Simulation summary

Ir5CrP [P4/mmm]
functional: DFT (r2SCAN)
states at the Fermi level per eV per atom of its element (Cr 3d): 0.70
states at the Fermi level per eV per atom of its element (Ir 5d): 0.51
states at the Fermi level per eV per atom of its element (P 3p): 0.089

Li6Ir2Ge [R-3m]
functional: DFT (r2SCAN)
states at the Fermi level per eV per atom of its element (Ir 5d): 0.55
states at the Fermi level per eV per atom of its element (Ge 4s): 0.029
states at the Fermi level per eV per atom of its element (Ge 4p): 0.99

Sc4GeTe3 [I4/mmm]
functional: DFT (r2SCAN)
states at the Fermi level per eV per atom of its element (Sc 3d): 0.84
states at the Fermi level per eV per atom of its element (Ge 4s): 0.002
states at the Fermi level per eV per atom of its element (Ge 4p): 0.076
states at the Fermi level per eV per atom of its element (Te 5s): 0.004
states at the Fermi level per eV per atom of its element (Te 5p): 0.048

Au3AgLa4 [Pm]
functional: DFT (r2SCAN)
states at the Fermi level per eV per atom of its element (La 5d): 0.93
states at the Fermi level per eV per atom of its element (La 4f): 0.12
states at the Fermi level per eV per atom of its element (Ag 4d): 0.034
states at the Fermi level per eV per atom of its element (Au 5d): 0.050

RuCo3 [P-6m2]
functional: DFT (r2SCAN)
states at the Fermi level per eV per atom of its element (Co 3d): 0.49
states at the Fermi level per eV per atom of its element (Ru 4d): 0.62

Sc8RuBi2 [Immm]
functional: DFT (r2SCAN)
states at the Fermi level per eV per atom of its element (Sc 3d): 0.81
states at the Fermi level per eV per atom of its element (Ru 4d): 0.17
states at the Fermi level per eV per atom of its element (Bi 6s): 0.009
states at the Fermi level per eV per atom of its element (Bi 6p): 0.098

NiSe4 [P21/c]
functional: r2SCAN+rVV10
states at the Fermi level per eV per atom of its element (Ni 3d): 0.41
states at the Fermi level per eV per atom of its element (Se 4p): 0.50

SnRh2SrAs [P4/nmm]
functional: DFT (r2SCAN)
states at the Fermi level per eV per atom of its element (Sr 4d): 0.46
states at the Fermi level per eV per atom of its element (Rh 4d): 0.81
states at the Fermi level per eV per atom of its element (Sn 5s): 0.043
states at the Fermi level per eV per atom of its element (Sn 5p): 0.50
states at the Fermi level per eV per atom of its element (As 4s): 0.038
states at the Fermi level per eV per atom of its element (As 4p): 0.49

IrRh6Sc [Fm-3m]
functional: DFT (r2SCAN)
states at the Fermi level per eV per atom of its element (Sc 3d): 0.14
states at the Fermi level per eV per atom of its element (Rh 4d): 0.80
states at the Fermi level per eV per atom of its element (Ir 5d): 0.91

Rh5W3 [Amm2]
functional: DFT (r2SCAN)
states at the Fermi level per eV per atom of its element (W 5d): 0.78
states at the Fermi level per eV per atom of its element (Rh 4d): 0.69

Co3Tb2Si5 [Ibam]
functional: DFT (r2SCAN)
states at the Fermi level per eV per atom of its element (Tb 5d): 0.47
states at the Fermi level per eV per atom of its element (Co 3d): 0.72
states at the Fermi level per eV per atom of its element (Si 3p): 0.22

Cu2NiSnS4 (copper nickel tin sulfide) [P1]
functional: DFT (r2SCAN)
states at the Fermi level per eV per atom of its element (Cu 3d): 0.067
states at the Fermi level per eV per atom of its element (Ni 3d): 0.36
states at the Fermi level per eV per atom of its element (Sn 5s): 0.005
states at the Fermi level per eV per atom of its element (Sn 5p): 0.024
states at the Fermi level per eV per atom of its element (S 3p): 0.064

SnRh4TiMg2 [P4/mmm]
functional: DFT (r2SCAN)
states at the Fermi level per eV per atom of its element (Ti 3d): 0.49
states at the Fermi level per eV per atom of its element (Rh 4d): 0.28
states at the Fermi level per eV per atom of its element (Sn 5s): 0.017
states at the Fermi level per eV per atom of its element (Sn 5p): 0.22

ScHf5 [Cm]
functional: DFT (r2SCAN)
states at the Fermi level per eV per atom of its element (Sc 3d): 0.54
states at the Fermi level per eV per atom of its element (Hf 5d): 0.56

La8AsTe4S3 [R-3m]
functional: r2SCAN+rVV10
states at the Fermi level per eV per atom of its element (La 5d): 0.54
states at the Fermi level per eV per atom of its element (La 4f): 0.11
states at the Fermi level per eV per atom of its element (As 4s): 0.003
states at the Fermi level per eV per atom of its element (As 4p): 0.052
states at the Fermi level per eV per atom of its element (Te 5s): 0.002
states at the Fermi level per eV per atom of its element (Te 5p): 0.055

ScLaGe3 [P6_3/mmc]
functional: DFT (r2SCAN)
states at the Fermi level per eV per atom of its element (La 5d): 0.30
states at the Fermi level per eV per atom of its element (La 4f): 0.13
states at the Fermi level per eV per atom of its element (Sc 3d): 0.99
states at the Fermi level per eV per atom of its element (Ge 4s): 0.013
states at the Fermi level per eV per atom of its element (Ge 4p): 0.33